Computed values

| crystal | symmetry | method | Seebeck coefficient along the maximum-conductivity direction at zero doping and T = 900 K [μV/K] | undoped Seebeck coefficient along the second-best conducting direction at 900 K [μV/K] | intrinsic S at T = 900 K along the principal axis with the smallest σ [μV/K] |
|---|---|---|---|---|---|
| C20H12FeN8Pd | P-1 | r²SCAN with spin–orbit coupling | 714 | 924 | 165 |